Computed values

formula & space group & case & theory & remark & result \\
\hline
In2S2Se & #166 & - & PET-OMat-S+D3(BJ) (machine-learned potential) & - & lowest optical phonon at the zone centre (negative if imaginary) -45.01 cm⁻¹ \\
Sr2Cu intermetallic & #12 & - & r2SCAN+rVV10 & - & plasma frequency 2.81 eV; rms Fermi velocity 4.26 ×10⁵ m/s; resistivity times mean free path 28.6 ×10⁻¹⁶ Ω m²; lowest plasma frequency 2.65 eV; highest plasma frequency 3.10 eV; resistivity times mean free path along best axis 24.7 ×10⁻¹⁶ Ω m² \\
zinc nickel oxide (ZnNi4O8) & #166 & (0001) surface, Zn termination above 4 O & r2SCAN & - & work function 3.08 eV \\
lithium ytterbium tin oxide (Li2YbSnO4) & #44 & - & HSE06 & - & sizes of the largest moments within atomic spheres (Yb) 0.55 μB \\
titanium nitride (Ti4N3) & #13 & - & r2SCAN & - & volume 10.8 Å³/atom \\
MoCrPt14 & P4/mmm & neutral Pt vacancy (site 3 of 5), 32-atom cell, from the pure elements & r2SCAN+rVV10 & - & defect formation energy 1.87 eV \\
CsRbK2ZnSb2 & #160 & on the lattice of CsRbK2ZnAs2 & HSE06 & - & calculated smallest direct gap 1.786 eV \\
amorphous B37H30N25C8 at 2.038 g/cm³ & - & - & r2SCAN+rVV10 & a learned potential made the glass & Cahill-Pohl minimum thermal conductivity at 300 K 1.9 W/(m K); Cahill-Pohl minimum thermal conductivity at high temperature 3.2 W/(m K); longitudinal speed of sound 10.1 km/s; transverse speed of sound 5.66 km/s \\